Calculated properties

HfZrO4 [Pc], complex formed by an Al dopant on a Hf site and a Mg dopant on a Hf site, an ordered alloy by r²SCAN (remark: the host may rearrange around Al_Hf–Mg_Hf(+1); a lower state of Al_Hf–Mg_Hf(+1) may be missing; the host may rearrange around Mg_Hf(+1); a lower state of Mg_Hf(+1) may be missing) -> pair binding energy (> 0 is attractive) for (Al_Hf–Mg_Hf)⁺ from Al_Hf⁰ + Mg_Hf⁺ 1.01 eV
monoclinic ZrO2 [P2_1/c], complex formed by a Hf dopant on a Zr site and a Mg dopant on a Zr site by HSE06 -> pair binding energy (> 0 is attractive) for (Hf_Zr–Mg_Zr)⁰ from Hf_Zr⁰ + Mg_Zr⁰ 0.00 eV, pair binding energy (> 0 is attractive) for (Hf_Zr–Mg_Zr)²⁻ from Hf_Zr⁰ + Mg_Zr²⁻ 0.03 eV
InGaZnO4 [P2/m], complex formed by a F dopant on an O site and a W dopant on an In site, an ordered alloy by HSE06 -> pair binding energy (> 0 is attractive) for (F_O–W_In)³⁺ from F_O⁺ + W_In²⁺ -0.54 eV, pair binding energy (> 0 is attractive) for (F_O–W_In)²⁺ from F_O⁺ + W_In⁺ -0.37 eV
HfO2 [Pca2_1], complex formed by a Mg dopant on a Hf site and a missing O atom by HSE06 -> pair binding energy (> 0 is attractive) for Fermi level in the middle of the gap 1.59 eV
C-type Y2O3, complex formed by a N dopant on an O site and a Si dopant on an Y site by r²SCAN -> pair binding energy (> 0 is attractive) for (N_O–Si_Y)⁴⁺ from N_O³⁺ + Si_Y⁺ 1.48 eV, pair binding energy (> 0 is attractive) for (N_O–Si_Y)³⁺ from N_O²⁺ + Si_Y⁺ 1.25 eV, pair binding energy (> 0 is attractive) for (N_O–Si_Y)²⁺ from N_O⁺ + Si_Y⁺ 1.35 eV, pair binding energy (> 0 is attractive) for (N_O–Si_Y)⁺ from N_O⁰ + Si_Y⁺ 0.86 eV, pair binding energy (> 0 is attractive) for (N_O–Si_Y)⁰ from N_O⁻ + Si_Y⁺ 0.96 eV, pair binding energy (> 0 is attractive) for (N_O–Si_Y)²⁻ from N_O⁻ + Si_Y⁻ 0.52 eV
alpha-quartz SiO2, complex formed by a C dopant on a Si site and an interstitial Li atom by r²SCAN (remark: C_Si–Li_i can rearrange into a lower defect; the host may rearrange around Li_i(-1)) -> pair binding energy (> 0 is attractive) for (C_Si–Li_i)⁻ from C_Si⁰ + Li_i⁻ 2.40 eV
beta-Ga2O3 [C2/m], complex formed by a S dopant on an O site and a missing O atom by r²SCAN -> pair binding energy (> 0 is attractive) for (S_O–v_O)⁴⁺ from S_O²⁺ + v_O²⁺ -0.28 eV, pair binding energy (> 0 is attractive) for (S_O–v_O)²⁺ from S_O⁰ + v_O²⁺ 0.57 eV, pair binding energy (> 0 is attractive) for (S_O–v_O)⁰ from S_O⁰ + v_O⁰ 0.07 eV
alpha-GaN, complex formed by an As dopant on a N site and a missing Ga atom by r²SCAN (remark: As_N–v_Ga(0) can rearrange into a lower defect; As_N–v_Ga can rearrange into a lower defect) -> pair binding energy (> 0 is attractive) for (As_N–v_Ga)⁰ from As_N⁰ + v_Ga⁰ 3.71 eV
diamond cubic Si, complex formed by substitutional Ge and substitutional Te by r²SCAN -> pair binding energy (> 0 is attractive) for (Ge_Si–Te_Si)²⁺ from Ge_Si⁰ + Te_Si²⁺ 0.06 eV, pair binding energy (> 0 is attractive) for (Ge_Si–Te_Si)⁺ from Ge_Si⁰ + Te_Si⁺ 0.04 eV, pair binding energy (> 0 is attractive) for (Ge_Si–Te_Si)⁰ from Ge_Si⁰ + Te_Si⁰ 0.04 eV